{"compound": "GaMgPt2", "space_group": "I4/mmm, tetragonal", "method": "SCAN+rVV10", "unit cell volume [Å³]": 114.9, "number of atoms in the cell": 8, "volume per atom [Å³]": 14.36}
{"compound": "HoLiSe2", "space_group": "R-3m, rhombohedral", "method": "r²SCAN+rVV10", "unit cell volume (hexagonal axes, Z = 3) [Å³]": 270.5, "volume per atom [Å³]": 22.54}
{"compound": "MoV4Zr", "space_group": "F-43m, cubic", "method": "WC", "unit cell volume (Z = 4) [Å³]": 360.4}
{"compound": "PtAs2", "space_group": "Pa-3", "method": "SevenNet-l3i5 (machine-learned potential)", "unit cell volume [Å³]": 223.1, "number of atoms in the cell": 12, "volume per atom [Å³]": 18.59}